Calculated properties

r2SCAN run on Pd9Pt2Zn (#123) (remark: metallic, and in good metals electrons carry most of the heat) finished: B/G = 3.45, longitudinal wave speed cL = 4.50 km s⁻¹, vt = 2.06 km s⁻¹, average acoustic velocity = 2.32 km s⁻¹, T_Debye = 281 K, κ_min = 0.79 W/(m K)
r2SCAN run on Y4Ag3In2 (C2/m) finished: Y 4d contribution to N(EF) in states per eV per Y atom = 1.04, Ag 4d contribution to N(EF) in states per eV per Ag atom = 0.044, In 5s contribution to N(EF) in states per eV per In atom = 0.030, In 5p contribution to N(EF) in states per eV per In atom = 0.21
r²SCAN+U run on SmFeGe2O7 (#14) finished: E_form = -2.35 eV atom⁻¹
GW (G0W0@r²SCAN) run on LiCuO (#139) finished: Z factor at the valence band edge = 0.69, QP weight at the CBM = 0.78
r²SCAN+rVV10 run on Cs4PuO5 (#79) finished: E_above_hull = 15 meV atom⁻¹, cohesion energy = 4.29 eV atom⁻¹, calculated density = 6.08 g/cm3, E_form (SOC) = -2.231 eV atom⁻¹
r²SCAN+rVV10 with HSE06 band edges run on 2D heterostructure GaS/antimonene (remark: this method failed a lab check: barrier for holes) finished: valence band offset (antimonene relative to GaS) = 1.971 eV
HSE06 run on LaPuO2I2 (#99) finished: calculated min. direct gap = 2.96 eV
r2SCAN run on Hf5Si (R32) (remark: without LO-TO splitting) finished: highest-frequency Γ mode without LO–TO splitting = 322 1/cm
PET-OMat-S (machine-learned potential) run on La2IrRh (#225) finished: lowest optical phonon frequency at Γ (imaginary shown as negative) = 24.05 1/cm
r²SCAN+rVV10 run on Cs2KAlCl6 (#225) finished: E_form = -2.21 eV atom⁻¹
HSEsol+SOC run on PtF4 (#43) finished: calculated bandgap energy = 3.24 eV
r²SCAN+rVV10 run on C8H18N2NiO6 (#4) finished: Ni magnetic moment = 1.65 μ_B
r2SCAN run on HfTiNb2C4 (P2/m) finished: electric field gradient Vzz at Hf = 2.46 ×10²¹ V/m², hafnium electric field gradient (EFG) asymmetry parameter = 0.68, Hf NQCC (absolute value) = 201 MHz, highest nuclear quadrupole resonance frequency of hafnium = 41.0 MHz, electric field gradient Vzz at Ti = 0.81 ×10²¹ V/m², titanium electric field gradient (EFG) asymmetry parameter = 0.91
r2SCAN run on Ba3Au (P4/mmm) finished: net spin moment with SOC = 0.25 μB per formula unit
WC run on Cs2SrH4 (#139) finished: orientationally averaged effective hole mass (harmonic average) = 1.037 mₑ, shear modulus (VRH average) = 11.15 GPa, Hill-averaged Young's modulus = 27.20 GPa, C11 = 38.06 GPa, C12 = 5.06 GPa
r²SCAN+rVV10 shifted to the HSE06 gap run on CsKAu4P2 (#119) finished: calculated offset of the absorption onset above the band gap = 0.01 eV, absorption threshold for vertical transitions at α = 10 μm⁻¹ = 1.67 eV, 589 nm absorption coefficient due to k-conserving transitions = 44 per μm, ideal PCE at 0.5 μm absorber thickness (direct transitions only) = 32.5 %
HSE06 fit to orders, Monte Carlo run on inverse spinel NiMn2O4 (#91), transition: Curie finished: TC from Jij fitted to HSE06 energies of spin configurations = 136 K [expt.: NiMn2O4 (Fd-3m): Curie temperature = 116 K (cation distribution parameter y = 0.93)]
r²SCAN+rVV10 run on NaLiAl2Te4 (I-4), at 300 K finished: cutoff frequency for 50% of the phonon heat transport = 25 1/cm, cutoff frequency for 90% of the phonon heat transport = 82 1/cm
r2SCAN run on Ba2Cu7Al12 (#174) finished: occupation n_5p per Ba atom = 5.9, normalized first moment of the occupied Ba 5p projected density of states about EF = -13.15 eV, occupation n_3d per Cu atom = 9.7, normalized first moment of the occupied Cu 3d projected density of states about EF = -3.83 eV, occupation n_3p per Al atom = 2.4, normalized first moment of the occupied Al 3p projected density of states about EF = -3.49 eV
r2SCAN run on Nb4V6Pt5B18 (0001) (#164) finished: surface formation energy = 1.63 J/m2
r²SCAN+rVV10 with HSE06 band edges run on Y2Te3 (#166), substitutional F on the Te site (FTe), site 6c at 0 0 0.22, in the growth that favours it most (remark: further charges may be stable) finished: defect formation energy E^f for a mid-gap Fermi level = 1.21 eV
r2SCAN run on V2WAl (P4/mmm) finished: magnitude of the spin contribution to the vanadium magnetic moment in the presence of SOC = 1.03 μ_B
r²SCAN+SOC run on Y4Au3Zn (#123), -1% biaxial strain in the (001) plane finished: calculated bandgap energy = 0.00 eV
r2SCAN run on Ga2P3O9F3 (#176) (remark: without LO-TO splitting) finished: highest-frequency Γ mode without LO–TO splitting = 1259 1/cm
optB88-vdW run on Cu7Ag (#187) finished: DOS near EF (about ±0.4 eV) = 0.329 states/eV per atom, maximum phonon frequency at Γ (simulation cell) = 252.9 1/cm, mixing energy relative to Ag and Cu in the P63/mmc structure = 62.43 meV atom⁻¹
r²SCAN+rVV10 run on C6H16I2N2Pd (#15) finished: me* = 1.40 mₑ
r²SCAN and r²SCAN+rVV10 run on MgZnSnSe4 (I-4) finished: maximum Pockels coefficient r_max = 5.71 pm/V, maximum electro-optic figure of merit n³r = 89.3 pm/V, largest n³r divided by the dielectric constant along the field = 9.85 pm/V
PBEsol run on Zr3V2Si3C (#193) finished: B0 = 181 GPa
r²SCAN+U run on FrRa2Cr2F11 (#139) finished: calculated min. direct gap = 4.12 eV, calculated electronic band gap Eg with SOC included = 4.08 eV
r²SCAN + spin-orbit coupling run on Ag3PO4 (#15) (remark: The undoped crystal's own electrons and holes change the coefficient by 10 μV/K or more up to 10¹⁸ per cm³ at 600 K and up to 10¹⁹ at 900 K, and the second set's often at heavier doping and lower temperature too. Those values, of which some even have their sign reversed, hang on the gap, and on giving electrons and holes the same relaxation time. r2SCAN usually makes a gap too narrow. HSE06 gives these bands a gap of 1.76 eV) finished: S_undoped(600 K) with DOS scattering = -654 μV/K, S_undoped(900 K) with DOS scattering = -456 μV/K
PET-OMat-S (machine-learned potential) run on U2Co2Sn (100) (#127), 3.6 Å film finished: surface formation energy = 1.58 J/m2
r²SCAN+rVV10 run on amorphous Ti62Mg38 oxide (remark: a learned potential made the glass) finished: mean Born effective charge of magnesium = 2.28 e, mean Born effective charge of oxygen = -2.36 e, mean Born effective charge of titanium = 4.76 e